DFT results

compound  space group  theory  lowest Γ-point phonon frequency excluding acoustic modes (imaginary reported as negative) [cm-1]
tetragonal BaMoSe4  I4_1/a  DFT (PBEsol)  -29.88
stannite Cu2CdSiTe4  -  DFT-LDA  45.59